DFT results

At the GAM level, Sc5Co in C2/m (+1% biaxial strain in the (001) plane) shows a calculated VBM–CBM gap of 0.0 eV.

According to r²SCANh, BeHg3S2Se2 in Fmm2 (-1% biaxial strain in the (001) plane) has a calculated VBM–CBM gap of 1.0 eV.